DFT results

DFT-PBEsol predicts that Ta2CoAl3 (space group R-3m) has a resistivity times mean free path, ρλ (in the basal plane) of 13.38 10⁻¹⁶ Ω m², a resistivity times mean free path, ρλ (along c) of 11.77 10⁻¹⁶ Ω m², a Poisson's ratio (Hill average) of 0.235, a longitudinal speed of sound in a polycrystal of 5.961 km/s, a transverse speed of sound in a polycrystal of 3.510 km/s and an elastic Debye temperature of 476.1 K.

DFT-PBEsol gives HfTaSi2 (space group P4/mmm) a resistivity times mean free path, ρλ (in the basal plane) of 7.268 10⁻¹⁶ Ω m² and a resistivity times mean free path, ρλ (along c) of 7.495 10⁻¹⁶ Ω m².

DFT-PBEsol predicts that the Ir-Au compound IrAu₃ (space group I4/mmm) (at the lattice parameters of IrPt₃) has a resistivity times mean free path, ρλ (in the basal plane) of 7.902 10⁻¹⁶ Ω m² and a resistivity times mean free path, ρλ (along c) of 10.26 10⁻¹⁶ Ω m².